Simulation summary

- quartz (SiO2) (space group P3_121): PBEsol (remark: doubtful) κL along the c axis at room temperature 7.356 W m⁻¹ K⁻¹ [experimental value: thermal conductivity = 12 W/(m K) (quartz, along c, 323 K)]
- Al2SbP (space group P-4m2): PBEsol (remark: doubtful) κL along the c axis at room temperature 24.22 W m⁻¹ K⁻¹
- Cs2HgO2 (space group I4/mmm): PBEsol (remark: doubtful) κL along the c axis at room temperature 1.569 W m⁻¹ K⁻¹
- chalcopyrite-type LiPN2, under 20 GPa: PBEsol (remark: doubtful) κL along the c axis at room temperature 88.94 W m⁻¹ K⁻¹
- Al2AsP (space group P-4m2): PBEsol (remark: doubtful) κL along the c axis at room temperature 43.74 W m⁻¹ K⁻¹